{"compound": "teepleite (Na₂[B(OH)₄]Cl)", "system": "electrons in the conduction band", "method": "r2SCAN + spin-orbit coupling", "thermopower at 900 K for a doping level of 1e+18 cm⁻³ [μV/K]": -547, "thermopower at 900 K for a doping level of 1e+19 cm⁻³ [μV/K]": -350, "thermopower at 900 K for a doping level of 1e+20 cm⁻³ [μV/K]": -166}
{"compound": "HgBeS2", "space_group": "Pna21", "system": "holes", "method": "HSE06 + spin-orbit coupling", "thermopower at room temperature for a doping level of 1e+18 cm⁻³ [μV/K]": 534, "thermopower at room temperature for a doping level of 1e+19 cm⁻³ [μV/K]": 340, "thermopower at room temperature for a doping level of 1e+20 cm⁻³ [μV/K]": 168, "thermopower at room temperature for a doping level of 1e+21 cm⁻³ [μV/K]": 64}
{"compound": "LaRh₂GaSb", "space_group": "P4/nmm, no. 129", "method": "r²SCAN", "unscreened Drude plasma energy [eV]": 3.45, "smallest principal Drude plasma energy ħω_p [eV]": 2.82, "lowest plasmon frequency [eV]": 13.53, "solar absorptance αs (opaque) [%]": 46, "T_vis of a 10 nm film [%]": 28, "width of the hyperbolic region [eV]": 0.00}
{"compound": "C12H17Cl2NO4", "space_group": "P-1", "method": "r2SCAN+rVV10", "energy separation ΔE to the next valence band [eV]": 0.05}
{"compound": "FeNbO₃F", "space_group": "P2₁/m, no. 11", "method": "r2SCAN+U", "average QTAIM atomic volume of Fe [Å³]": 10.4, "average QTAIM atomic volume of Nb [Å³]": 9.4, "average QTAIM atomic volume of O [Å³]": 13.9, "average QTAIM atomic volume of F [Å³]": 13.3}
{"compound": "(010) Sc₆NiZn₅ surface", "space_group": "Cmmm, no. 65", "system": "film 6.9 angstroms in thickness", "method": "r2SCAN+rVV10", "theoretical VBM–CBM gap [eV]": 0.00}
{"compound": "BaCu₃O₄", "space_group": "Cmmm, no. 65", "method": "r2SCAN+rVV10", "E_form [eV/atom]": -1.33}
{"compound": "MnGeO", "space_group": "P1, no. 1", "method": "r²SCAN", "C11 [GPa]": 170, "C12 [GPa]": 57.0, "C13 [GPa]": 21.0, "C22 [GPa]": 133, "C23 [GPa]": 48.9, "C33 [GPa]": 81.3}
{"compound": "Y₂Ir₂In₃", "space_group": "C2/m, no. 12", "method": "r²SCAN", "average QTAIM atomic volume of Y [Å³]": 15.9, "average QTAIM atomic volume of Ir [Å³]": 27.2, "average QTAIM atomic volume of In [Å³]": 21.9}
{"compound": "AgZn₂Cl₅", "space_group": "Cmcm, no. 63", "method": "r2SCAN+rVV10", "E_form [eV/atom]": -1.17}
{"compound": "CaLaRh₅As₂", "space_group": "P4/mmm, no. 123", "method": "r²SCAN", "theoretical VBM–CBM gap [eV]": 0.00}
{"compound": "NbSi3C4", "space_group": "R3m", "method": "GGA-PBEsol", "electronic density of states near the Fermi level (within about 0.2 eV) [states/eV per atom]": 0.393}
{"compound": "MgLi₄P₂", "space_group": "Cmmm, no. 65", "method": "r2SCAN+D3(BJ)", "electronic density of states near the Fermi level (within about 0.2 eV) [states/eV per atom]": 0.201}
{"compound": "CsBeVSe₃", "space_group": "Cmcm, no. 63", "method": "HSE", "theoretical smallest direct gap [eV]": 1.29}
{"compound": "Zr₃C₂N", "space_group": "P4/nmm, no. 129", "method": "r²SCAN", "atomic volume [Å³ per atom]": 12.8}
{"compound": "K₂CrRh₂S₆", "space_group": "C2/m, no. 12", "method": "r²SCAN", "theoretical VBM–CBM gap [eV]": 0.00}
{"compound": "orthorhombic CaSnO₃", "system": "evaluated at temperature T = 600 K", "method": "r²SCAN", "median mean free path of heat-carrying phonons [nm]": 13, "median heat-carrier speed [km s⁻¹]": 3.6, "median relaxation time of heat-carrying phonons [ps]": 3.8}
{"compound": "AgCuAl₄", "space_group": "P4/mmm, no. 123", "method": "HSE", "electronic density of states near the Fermi level (within about 0.2 eV) [states/eV per atom]": 0.224}
{"compound": "Rb3GdV2O8", "space_group": "P-3m1", "method": "r²SCAN", "saturation magnetic polarisation Js [T]": 0.33}
{"compound": "NaHg₂Cl₅", "space_group": "P1, no. 1", "method": "HSE", "theoretical VBM–CBM gap [eV]": 3.44}
{"compound": "SrAgTeF", "space_group": "P4/nmm, no. 129", "method": "r²SCAN", "E_form [eV/atom]": -2.15}
{"compound": "Ti3O5(OH)2", "space_group": "C2/m", "method": "r2SCANh", "a [Å]": 16.043, "unit-cell parameter b [Å]": 3.725, "unit-cell parameter c [Å]": 9.403, "unit cell parameter beta [degrees]": 98.89}
{"compound": "wolframite-type MgWO4", "space_group": "P2/c", "method": "r2SCAN+rVV10", "remark": "doubtful", "hole effective mass (harmonic mean over directions) [m₀]": 3.553}
{"compound": "SrPd2B2C", "space_group": "I4/mmm", "method": "r²SCAN", "Fermi-level density of states [per eV per atom]": 0.25}
{"compound": "KHgRhCl6", "space_group": "P-31c", "method": "r2SCAN+rVV10", "E_hull [meV per atom]": 32, "cohesive energy [eV/atom]": 2.90, "density [g/cm^3]": 3.78, "ΔHf (incl. SOC) [eV/atom]": -1.191}
{"compound": "NaAgCrCl6", "space_group": "C2", "method": "HSE", "theoretical VBM–CBM gap [eV]": 1.43}
{"compound": "Zr₂ScFe₂Cu", "space_group": "I4mm, no. 107", "system": "+3.6% biaxial strain parallel to (110), zero out-of-plane strain", "method": "r²SCAN", "electronic density of states near the Fermi level (within about 0.4 eV) [states/eV per atom]": 0.612, "strain energy Es [meV per atom]": 37.52, "average of the two in-plane principal stresses (tension taken as positive) [GPa]": 9.712}
{"compound": "yavapaiite-type BaHfP₂O₈", "method": "GAM", "theoretical VBM–CBM gap [eV]": 4.96}
{"compound": "Y₃Se₂", "space_group": "R-3m, no. 166", "method": "r²SCAN", "largest atomic magnetic moment [Bohr magnetons]": 0.18, "saturation magnetic polarisation Js [T]": 0.07, "magnitude of the spin polarization at the Fermi level [%]": 41}
{"compound": "SrYScTe₄", "space_group": "P2/m, no. 10", "system": "(001)-plane biaxial strain: +2.4%", "method": "r²SCAN", "atomic volume [Å³ per atom]": 37.1}
{"compound": "La₆Mg₅Zn", "space_group": "Cmmm, no. 65", "method": "r²SCAN", "ρλ along the worst axis [×10⁻¹⁶ Ω m²]": 22.0}
{"compound": "(NH4)2Zn(H2P2O7)2·2H2O", "space_group": "P-1", "method": "r2SCAN+rVV10", "shortest H–O distance [Å]": 0.98, "shortest N–H distance [Å]": 1.03, "shortest P–O distance [Å]": 1.50, "shortest Zn–O distance [Å]": 2.06}